First-principles data

DFT-r2SCAN gives Ca2ScIr7P3 (Cm) a plasma frequency of 2.96 eV, a rms Fermi velocity of 3.23 ×10⁵ m/s, a resistivity times mean free path of 19.8 ×10⁻¹⁶ Ω m², a lowest plasma frequency of 1.87 eV, a highest plasma frequency of 3.52 eV and a resistivity times mean free path along best axis of 14.5 ×10⁻¹⁶ Ω m².
DFT-r2SCAN gives Sc4MgRh2Ga (R-3m) a plasma frequency of 3.33 eV, a rms Fermi velocity of 3.84 ×10⁵ m/s, a resistivity times mean free path of 17.9 ×10⁻¹⁶ Ω m², a lowest plasma frequency of 2.97 eV, a highest plasma frequency of 3.49 eV and a resistivity times mean free path along best axis of 16.6 ×10⁻¹⁶ Ω m².
r2SCAN+rVV10 predicts that CuIn2Se3S (P1) has a plasma frequency of 2.45 eV, a rms Fermi velocity of 2.84 ×10⁵ m/s, a resistivity times mean free path of 24.5 ×10⁻¹⁶ Ω m², a lowest plasma frequency of 2.28 eV, a highest plasma frequency of 2.59 eV and a resistivity times mean free path along best axis of 21.9 ×10⁻¹⁶ Ω m².
DFT-r2SCAN gives IrAsO4 (I41md) a plasma frequency of 1.52 eV, a rms Fermi velocity of 1.82 ×10⁵ m/s, a resistivity times mean free path of 52.8 ×10⁻¹⁶ Ω m², a lowest plasma frequency of 1.14 eV, a highest plasma frequency of 1.67 eV and a resistivity times mean free path along best axis of 46.5 ×10⁻¹⁶ Ω m².
DFT-r2SCAN gives ScPt7Si2 (I4/mmm) a plasma frequency of 4.06 eV, a rms Fermi velocity of 6.16 ×10⁵ m/s, a resistivity times mean free path of 20.1 ×10⁻¹⁶ Ω m², a lowest plasma frequency of 3.36 eV, a highest plasma frequency of 4.37 eV and a resistivity times mean free path along best axis of 17.7 ×10⁻¹⁶ Ω m².
DFT-r2SCAN gives CeAcB12 (P4/mmm) a plasma frequency of 4.41 eV, a rms Fermi velocity of 6.87 ×10⁵ m/s, a resistivity times mean free path of 18.3 ×10⁻¹⁶ Ω m², a lowest plasma frequency of 4.40 eV, a highest plasma frequency of 4.41 eV and a resistivity times mean free path along best axis of 17.8 ×10⁻¹⁶ Ω m².
DFT-r2SCAN predicts that NbO-type WN has a plasma frequency of 5.46 eV, a rms Fermi velocity of 7.15 ×10⁵ m/s and a resistivity times mean free path of 12.0 ×10⁻¹⁶ Ω m².
DFT-r2SCAN gives Mn3Rh4Ga (I4/mmm) a plasma frequency of 3.39 eV, a rms Fermi velocity of 3.08 ×10⁵ m/s, a resistivity times mean free path of 14.7 ×10⁻¹⁶ Ω m², a lowest plasma frequency of 3.21 eV, a highest plasma frequency of 3.48 eV and a resistivity times mean free path along best axis of 13.9 ×10⁻¹⁶ Ω m².
DFT-r2SCAN gives Mg3Au (P63cm) a plasma frequency of 5.13 eV, a rms Fermi velocity of 8.72 ×10⁵ m/s, a resistivity times mean free path of 17.4 ×10⁻¹⁶ Ω m², a lowest plasma frequency of 4.38 eV, a highest plasma frequency of 5.47 eV and a resistivity times mean free path along best axis of 16.2 ×10⁻¹⁶ Ω m².
DFT-r2SCAN gives Ba2Pd2Ge (Fdd2) a plasma frequency of 0.64 eV, a rms Fermi velocity of 2.62 ×10⁵ m/s, a resistivity times mean free path of 371 ×10⁻¹⁶ Ω m², a lowest plasma frequency of 0.46 eV, a highest plasma frequency of 0.85 eV and a resistivity times mean free path along best axis of 258 ×10⁻¹⁶ Ω m².
r2SCAN+rVV10 predicts that BaHf4Se8 (R-3m) has a plasma frequency of 2.87 eV, a rms Fermi velocity of 5.37 ×10⁵ m/s, a resistivity times mean free path of 32.8 ×10⁻¹⁶ Ω m², a lowest plasma frequency of 0.76 eV, a highest plasma frequency of 3.48 eV and a resistivity times mean free path along best axis of 22.5 ×10⁻¹⁶ Ω m².
DFT-r2SCAN predicts that LaCuAlSi2 (I-4m2) has a plasma frequency of 4.82 eV, a rms Fermi velocity of 6.51 ×10⁵ m/s, a resistivity times mean free path of 14.3 ×10⁻¹⁶ Ω m², a lowest plasma frequency of 3.78 eV, a highest plasma frequency of 6.42 eV and a resistivity times mean free path along best axis of 8.25 ×10⁻¹⁶ Ω m².
DFT-r2SCAN gives Nb4SnC2S (P-6m2) a plasma frequency of 4.93 eV, a rms Fermi velocity of 6.15 ×10⁵ m/s, a resistivity times mean free path of 13.4 ×10⁻¹⁶ Ω m², a lowest plasma frequency of 3.35 eV, a highest plasma frequency of 5.55 eV and a resistivity times mean free path along best axis of 10.5 ×10⁻¹⁶ Ω m².
DFT-r2SCAN predicts that Y2Pd4InSn (P-3m1) has a plasma frequency of 4.95 eV, a rms Fermi velocity of 5.76 ×10⁵ m/s, a resistivity times mean free path of 12.5 ×10⁻¹⁶ Ω m², a lowest plasma frequency of 3.49 eV, a highest plasma frequency of 5.53 eV and a resistivity times mean free path along best axis of 10.4 ×10⁻¹⁶ Ω m².
DFT-r2SCAN predicts that IrGe2 (Pnnm) has a plasma frequency of 5.03 eV, a rms Fermi velocity of 6.58 ×10⁵ m/s, a resistivity times mean free path of 13.4 ×10⁻¹⁶ Ω m², a lowest plasma frequency of 3.75 eV, a highest plasma frequency of 6.77 eV and a resistivity times mean free path along best axis of 7.86 ×10⁻¹⁶ Ω m².
DFT-r2SCAN gives Y2Mg6Zr (P6/mmm) a plasma frequency of 3.88 eV, a rms Fermi velocity of 4.49 ×10⁵ m/s, a resistivity times mean free path of 15.4 ×10⁻¹⁶ Ω m², a lowest plasma frequency of 3.25 eV, a highest plasma frequency of 4.91 eV and a resistivity times mean free path along best axis of 9.29 ×10⁻¹⁶ Ω m².